Computed values

Calculations on SrGaSbO (space group P6_3mc, No. 186) with r2SCAN meta-GGA yield an ordinary index of refraction n_o (E ⊥ c) of 3.094 and a refractive index n_c (E ∥ c) of 2.264. Calculations on InGaSnF6 (space group P3m1, No. 156) with r2SCAN meta-GGA yield an ordinary index of refraction n_o (E ⊥ c) of 1.801 and a refractive index n_c (E ∥ c) of 1.729. Calculations on Ge2OF4 (space group Cc) with r2SCAN and r2SCAN+rVV10 yield an index of refraction (polarization at polar angle 31° from z, azimuth 0° from x) of 1.525, an index of refraction (polarization at polar angle 59° from z, azimuth 180° from x) of 1.551 and an index of refraction for b-polarized light of 1.568. With r2SCAN and r2SCAN+rVV10, we obtain for ordered MgTe0.5Se0.5 (space group R3m, No. 160) an ordinary index of refraction n_o (E ⊥ c) of 2.163 and a refractive index n_c (E ∥ c) of 2.158.